r2SCAN+U, at 300 K with vibrations predicts that strontium copper oxide (SrCu3O4) (Pm-3n) has a volume at 300 K with vibrations by r2SCAN+U of 11.60 Å³ per atom.